Computed values

| Formula | Symmetry | System | Theory | Remark | Result |
|---|---|---|---|---|---|
| Au$_3$InAl | P2$_1$/m, no. 11 | - | r²SCAN | - | shear modulus 17.2 GPa; Young's modulus 48.5 GPa; Poisson ratio 0.41; density 12.8 g/cm³; hydrostatic bulk modulus 83.2 GPa; universal anisotropy index 1.8 |
| Hg$_2$IrF$_8$ | C2/m, no. 12 | - | HSE06 | - | calculated band gap 2.04 eV |
| K$_8$Cr$_4$UO$_{18}$(NO$_3$)$_2$ | P-1, no. 2 | - | r²SCAN | - | energy above hull 0.0 meV/atom; cohesive energy 4.63 eV/atom; density 3.12 g/cm³; formation energy with spin-orbit coupling -1.971 eV/atom |
| Ca10Sn6F | I-42m | - | r²SCAN | metallic, and in good metals electrons carry most of the heat | bulk over shear modulus 1.53; longitudinal sound speed 4.38 km/s; transverse sound speed 2.59 km/s; mean sound speed 2.87 km/s; Debye temperature 276 K; minimum lattice thermal conductivity 0.56 W/(m K) |
| Li$_3$YS$_3$ | R-3, no. 148 | - | r²SCAN | - | field gradient Vzz (S) 1.49 ×10²¹ V/m²; field gradient's asymmetry (S) 0.47; quadrupole coupling size (S) 2.51 MHz; highest NQR line (S) 1.30 MHz |
| Sc3Rh2PdSn3 | P-62m | - | r²SCAN | - | field gradient Vzz (Pd) 8.13 ×10²¹ V/m²; field gradient's asymmetry (Pd) 0.00; quadrupole coupling size (Pd) 130 MHz; highest NQR line (Pd) 38.9 MHz; field gradient Vzz (Sn) 14.7 ×10²¹ V/m²; field gradient's asymmetry (Sn) 0.91 |
| Sr$_{10}$FeRu$_4$O$_{20}$ | I4/m, no. 87 | - | r2SCAN+U | - | mean Bader charge (Sr) 1.60 e; mean Bader charge (Fe) 1.90 e; mean Bader charge (Ru) 1.89 e; mean Bader charge (O) -1.27 e |
| LaTeF | P63/mmc | - | r²SCAN | - | elastic constant (C11) 133 GPa; elastic constant (C12) 62.1 GPa; elastic constant (C13) 39.7 GPa; elastic constant (C33) 113 GPa; elastic constant (C44) 43.3 GPa |
| SrN$_2$O$_6$(110) [Pa-3]/Si(110) [Fd-3m] heterojunction, coincidence cell 2 | - | - | r2SCAN+rVV10 with HSE06 band edges | - | valence offset (film less substrate) -4.59 eV; conduction offset (film less substrate) 0.0788 eV |
| Pm-3m LaAlO3(110) on Pnma SrTa2O6(001) | - | - | r2SCAN+rVV10 | - | work of separation 2.37 J/m²; shortest distance across 1.85 Å; interface dipole 0.28 eV |
| Ca$_2$MnSbO$_6$ | P2$_1$/m, no. 11 | cadmium substituting for manganese ($\mathrm{Cd_{Mn}}$), substitution level 1/4 | PBEsol | not the ground state | net spin moment of the cell 11 μB; largest spin moment on one atom 3.218 μB |
| silver orthosilicate | P4$_2$/n, no. 86 | silver monovacancy ($\mathrm{V_{Ag}}$) | r2SCAN with HSE06 band edges | further charges may be stable | unpaired electrons (charge 0) 1; unpaired electrons (charge -1) 0.00 |
| Cu4GeSb3 | Pm-3m | - | PBEsol | - | density 7.862 g/cm³; mean distance to the nearest neighbour 2.634 Å; lattice constant a 5.268 Å; mean distance from the Cu site to its 6 nearest neighbours 2.634 Å |
| Nb$_2$Si$_2$P$_5$ | R3m, no. 160 | (0001) facet | r2SCAN+D4 | - | work function 5.72 eV |
| NaGaAs | C2/m | -1% biaxial strain in the (001) plane | r²SCAN | - | lowest optical phonon at the zone centre (negative if imaginary) 83.18 cm⁻¹ |
| HfSn$_3$O$_8$ | Cmmm, no. 65 | - | PBEsol | - | lattice constant a 6.759 Å; lattice constant b 6.779 Å; lattice constant c 6.428 Å; density 7.472 g/cm³; mean distance to the nearest neighbour 2.068 Å; shortest distance from Hf to its first shell of neighbours 2.072 Å |
| Si$_3$C | Pmn2$_1$, no. 31 | -0.5% isotropic strain within the (100) plane | MS-B86bl | - | density of states within about 0.2 eV of the Fermi level 0.059 states/eV per atom; energy relative to the unstrained cell 0.843 meV/atom; mean in-plane stress, positive in tension -1.758 GPa |
| Hf$_4$IrCu$_3$ | Pmmm, no. 47 | - | r²SCAN | - | resistivity times mean free path along worst axis 34.6 ×10⁻¹⁶ Ω m² |
| Cu$_2$BeSiSe$_4$ | I-42m, no. 121 | silicon monovacancy ($\mathrm{V_{Si}}$) | HSE06 | further charges may be stable | transition level above valence band (-1/-2) 0.70 eV; transition level below conduction band (-1/-2) 1.00 eV; transition level above valence band (-2/-3) 1.24 eV; transition level below conduction band (-2/-3) 0.46 eV; transition level above valence band (-3/-4) 1.60 eV; transition level below conduction band (-3/-4) 0.11 eV |
| montebrasite (LiAl(PO$_4$)(OH)) | - | - | r²SCAN | - | electron mass (at 19° from [110]) 0.50 m_e; electron mass (at 26° from [1−1−1]) 0.52 m_e; electron mass (at 17° from [101]) 0.55 m_e |
| Au$_2$NbSe | R-3m, no. 166 | - | PBEsol | - | formation energy 0.28 eV per atom |
| Sr$_4$TlSb$_3$O | I4/mcm, no. 140 | - | r2SCAN+rVV10 | - | permittivity at 633 nm (ε1) 6.9; permittivity at 633 nm (ε2) 14 |
| Co$_6$Ge$_2$C | P4/mmm, no. 123 | - | r²SCAN | - | magnetisation 0.54 T; spin polarisation at Fermi level -17 % |
| Pb₄SSeTe₂ | P4/mmm | - | r²SCAN | - | density 7.817 g/cm³; mean distance to the nearest neighbour 3.134 Å; lattice constant a 4.473 Å; lattice constant c 12.69 Å; mean distance from the Pb site to its 6 nearest neighbours 3.166 Å |
| Pn-3m Cu2O(110) on F-43m LiAlGe(110) | - | - | r2SCAN+rVV10 | - | work of separation 1.86 J/m²; shortest distance across 1.82 Å; interface dipole 0.09 eV |
| ZrNi2Ga3 | P6/mmm | - | r²SCAN | metallic, and in good metals electrons carry most of the heat | bulk over shear modulus 1.78; longitudinal sound speed 5.78 km/s; transverse sound speed 3.28 km/s; mean sound speed 3.65 km/s; Debye temperature 446 K; minimum lattice thermal conductivity 1.2 W/(m K) |
| Zn$_4$Ta$_2$O$_9$ | P-3c1, no. 165 | - | r²SCAN | - | lattice thermal conductivity along a at 300 K by the Boltzmann equation in r2SCAN 2.91 W/(m K); lattice thermal conductivity along b at 300 K by the Boltzmann equation in r2SCAN 2.91 W/(m K); lattice thermal conductivity along c at 300 K by the Boltzmann equation in r2SCAN 3.10 W/(m K); free path beyond which half of the heat is carried at 300 K by the Boltzmann equation in r2SCAN 23.1 nm; mean lattice thermal conductivity with one isotope of each element at 300 K by the Boltzmann equation in r2SCAN 3.01 W/(m K); share of the heat-carrying phonons' scattering that is by four-phonon collisions at 300 K by the Boltzmann equation in r2SCAN 14.1 % |
| RbPuO(AsO4) | C2/c | - | r2SCAN+U | - | quadrupole coupling size (As) 8.19 MHz; highest NQR line (As) 4.49 MHz |
| AlSb/In0.0625Ga0.9375Sb on GaAs0.1875Sb0.8125(001) | - | - | HSE06 with spin–orbit coupling | - | electron barrier from the first layer into the second -0.281 eV; hole barrier from the first layer into the second -0.476 eV; calculated first layer's gap 1.316 eV; calculated second layer's gap 0.559 eV |
| Cs$_2$NaMoCl$_6$ double perovskite | - | - | r2SCAN+U+rVV10 | - | formation energy -1.95 eV per atom |
| Ba$_3$Sr$_3$Sb$_2$N$_2$ | P6$_3$/mmc, no. 194 | manganese substituting for strontium ($\mathrm{Mn_{Sr}}$) | r2SCAN+rVV10 with HSE06 band edges | further charges may be stable | transition level below conduction band (+1/0) 1.20 eV |
| C2H8NCl | P21/m | - | r2SCAN+rVV10 | - | bulk modulus 15 GPa |